First-principles data

PET-OMat-S+D3(BJ) (machine-learned potential) gives tetragonal Al2 Se4 Sr1 (I422, #97) a unit cell volume (14 atoms) of 364.1 Å³ and a volume per atom of 26.01 Å³. PBE gives tetragonal Al4 Ba1 Pb1 Te8 (P422, #89) a unit cell volume (Z = 1) of 485.4 Å³. r2SCAN+U predicts that cubic Co1 Cu6 Mo4 O16 (F-43m, #216) has a unit cell volume (Z = 4) of 5493 Å³. SevenNet-0 (machine-learned potential) predicts that tetragonal Ca1 Hg3 La2 (P4/mmm, #123) has a unit cell volume (Z = 1) of 175.7 Å³. PBEsol gives CeRhAg2In3 (P-4m2) a unit cell volume (7 atoms) of 153.3 Å³. r²SCAN predicts that orthorhombic Cu1 Ir2 Sr2 (Immm, #71) has a unit cell volume (Z = 2) of 223.2 Å³ and a volume per atom of 22.32 Å³. MACE-MPA-0 (machine-learned potential) gives monoclinic Ga1 Ge3 Y5 (Cm, #8) a unit cell volume (Z = 2) of 434.9 Å³. r2SCAN+D4 predicts that B1 KCl has a unit cell volume of 246.4 Å³ and a number of formula units Z of 4. r2SCAN+rVV10 predicts that AgNbMoO6 (Pnma) has a unit cell volume of 482.4 Å³ and a number of atoms in the cell of 36. r2SCAN+rVV10 gives monoclinic O8 Pb5 Sr3 (Cm, #8) a unit cell volume of 569.0 Å³, a number of atoms in the cell of 32 and a volume per atom of 17.78 Å³. MACE-MPA-0+D3(BJ) (machine-learned potential) predicts that OsSnO (Pmn21) (remark: doubtful: it relaxed to a cell whose proportions differ from the given one's by over 8%) has a unit cell volume (6 atoms) of 89.46 Å³. PET-OMAD-S (machine-learned potential) predicts that CaRu2Ga3 (Cmcm) has a unit cell volume of 425.7 Å³ and a number of formula units Z of 4. HSE06 predicts that hexagonal Gd1 H1 S1 (P6_3/mmc, #194) has a unit cell volume of 93.73 Å³ and a number of formula units Z of 2. r2SCAN+D3(BJ) predicts that purple plague (AuAl2) has a unit cell volume (12 atoms) of 213.5 Å³. PET-OMAD-S (machine-learned potential) predicts that Pb2Ge3Si3 (Cm) has a unit cell volume of 405.9 Å³ and a number of atoms in the cell of 16. PBEsol gives rhombohedral Mg1 S1 Se1 Zn1 (R3m, #160) a unit cell volume (hexagonal axes) of 808.8 Å³ and a number of atoms in the cell of 36. r2SCAN+rVV10 gives cubic Au2 Sc1 Y1 (Fm-3m, #225) a unit cell volume (Z = 4) of 336.2 Å³ and a volume per atom of 21.01 Å³. MS2 gives W5B21 (P63/m) a unit cell volume (Z = 2) of 438.9 Å³ and a volume per atom of 8.440 Å³. r²SCAN predicts that SrRh2Zn (R-3m) has a unit cell volume (hexagonal axes, 12 atoms) of 266.0 Å³. PET-OMAD-S (machine-learned potential) predicts that VNb2N3 (P-6m2) has a unit cell volume (6 atoms) of 59.73 Å³. r²SCAN predicts that cubic In4 La3 Rh1 (Im-3m, #229) has a unit cell volume (16 atoms) of 446.0 Å³. HSE12 gives rhombohedral Au1 Ba2 Cu2 (R-3m, #166) a unit cell volume (hexagonal axes, 15 atoms) of 518.9 Å³. PBE predicts that orthorhombic As1 Ca1 Y1 (Pnma, #62) has a unit cell volume of 321.6 Å³ and a number of formula units Z of 4. LDA predicts that L21 NbRu2Al has a unit cell volume (Z = 4) of 226.0 Å³ and a volume per atom of 14.12 Å³. LDA gives ScNiGa5 (P4/mmm) a unit cell volume (Z = 1) of 106.4 Å³. r2SCAN+rVV10 gives orthorhombic Cd1 Cl2 (Ibam, #72) a unit cell volume of 319.9 Å³ and a number of formula units Z of 4. PBEsol predicts that orthorhombic Mn3 Ni3 Sn2 (Amm2, #38) has a unit cell volume (16 atoms) of 209.3 Å³. HISS gives monoclinic Ir10 Nb1 Zr1 (C2/m, #12) a unit cell volume of 349.0 Å³, a number of formula units Z of 2 and a volume per atom of 14.54 Å³. rev-vdW-DF2 gives hexagonal Au1 In1 Zr1 (P-6m2, #187) a unit cell volume of 60.72 Å³ and a number of formula units Z of 1. PBEsol predicts that CrB-type CaSi (Cmcm) has a unit cell volume (Z = 4) of 184.6 Å³. LDA gives wurtzite CdSe a unit cell volume of 108.0 Å³ and a number of formula units Z of 2. r²SCAN gives trigonal Cu1 S2 Zn1 (P3m1, #156) a unit cell volume (20 atoms) of 366.0 Å³ and a volume per atom of 18.30 Å³.